| Formula | Space group | Case | Theory | Remark | Result |
|---|---|---|---|---|---|
| ZnSiAsP | Cc | P vacancy | r²SCAN with HSE06 band edges | - | luminescence band width at room temperature for capture of a hole by the defect with charge -1 0.22 eV |
| rocksalt calcium sulfide | Fm-3m, No. 225 | V<sub>Ca</sub> | r²SCAN with HSE06 band edges | - | photoluminescence linewidth at room temperature for recombination of a conduction-band electron with the defect in charge state -1 0.42 eV |
| YAM (YAM) | - | V<sub>Y</sub>, site 4e at 0.41 0.63 0.06 | r²SCAN with HSE06 band edges | - | photoluminescence linewidth at room temperature for recombination of a conduction-band electron with the defect in charge state -2 0.67 eV |
| La3ZnAlS7 | P63, #173 | Zr dopant on a La site | r²SCAN with HSE06 band edges | further charges may be stable | luminescence band width at room temperature for capture of a hole by the defect with charge 0 0.36 eV |